Simulation summary

When Mg<sub>5</sub>TiPd<sub>6</sub> (Cmmm) is calculated with r²SCAN, the interband ε2 (3 eV) is 9.4 and the interband ε2 (5 eV) is 4.9.
When the Mg<sub>Ni</sub> defect in nickel disilicide (NiSi<sub>2</sub>) (Fm-3m) (1 of 16 replaced) is calculated with r²SCAN, the substitution energy is 4.22 eV.
When a S vacancy in Cu2 Mg1 S1 Si1 Te3 (Cm, monoclinic) is calculated with r2SCAN+rVV10 with HSE06 band edges, the unpaired electrons (charge 0) is 0.00, the unpaired electrons (charge -1) is 1 and the unpaired electrons (charge -2) is 0.00.
We ran MS2 on FrRb<sub>2</sub>Ag<sub>3</sub>Bi<sub>2</sub> (R-3m) and found that its formation energy is -0.22 eV per atom.